Q: What does r2SCAN give for Ba4ZnO5 [#79]?
A: The m_e* is 0.42 m0.

Task: estimate the r²SCAN+U result for Mn3FeSn2(PO4)6 [#1].
Answer: m_e* 5.20 m0

Q: What does r2SCAN give for RaLa2H8 [Immm]?
A: The m_e* is 1.20 m0.

Q: What does r2SCAN give for spinel Y2MgS4 [Fd-3m]?
A: The m_e* is 0.48 m0.

Q: What does PBEsol give for HfPtSi [#216]?
A: The m_e* is 1.05 m0.

Q: What does LDA give for ScInSe3 [#11]?
A: The m_e* is 0.62 m0.

Task: estimate the r²SCAN+U result for Sr2ScMoO6 [C2/m].
Answer: m_e* 0.99 m0

Task: estimate the r²SCAN+rVV10 result for LaInSe2 [#166].
Answer: m_e* 1.00 m0

Task: estimate the r²SCAN+U result for CaTi2O4 [#62].
Answer: m_e* 3.40 m0

Q: What does WC give for Sr2ZrPbO6 [#146]?
A: The m_e* is 0.50 m0.

Q: What does r²SCAN+U give for Rb3Pb2NiF9 [#164]?
A: The m_e* is 1.70 m0.

Task: estimate the r2SCAN result for Ag2Al2SeS3 [C2].
Answer: m_e* 0.23 m0